{"compound": "As3Ni5Pr", "space_group": "Cmcm", "method": "a learned potential, quasi-harmonic to first order, at constant pressure, on a structure that the potential relaxed and DFT didn't", "constant-pressure heat capacity at 300 K from a machine-learning potential [J/(mol K)]": 213.3}
{"compound": "tetragonal palladium oxide (PdO)", "space_group": "P42/mmc", "measured": "standard entropy 38.94 J/(mol K) (298 K)", "method": "PBE", "entropy at 298.15 K [J/(mol K)]": 42.64}